DFT results

TiSTe (P-3m1) was studied in r2SCAN+rVV10+SOC, where its volume equals 23 Å3/atom.